DFT results

DFT (PBE) gives ThCr2Si2-type Ir₂YSi₂ a formation energy per atom of -1.1 eV atom⁻¹. r2SCAN+rVV10 gives UON in R-3m a net spin moment of 0.3 Bohr magnetons per atom. r2SCANh predicts that YNaCl₄ in P2/c, No. 13 has a formation energy per atom of -2.5 eV atom⁻¹. DFT-LDA predicts that zinc silicon nitride in P3m1, No. 156 has a formation energy per atom of -0.8 eV atom⁻¹. r2SCAN+rVV10 gives SrLaAsTe in P4/mmm an average volume per atom of 33 Å^3/atom. r2SCAN meta-GGA predicts that OsAlLi₄O₆ in C2, No. 5 has a net spin moment of 0.0 Bohr magnetons per atom. AM05 gives Zr₂HfC₃ in P3̄m1, No. 164 an average volume per atom of 13 Å^3/atom. r2SCAN meta-GGA gives AlRuMn in Cmmm, No. 65 a net spin moment of 0.0 Bohr magnetons per atom.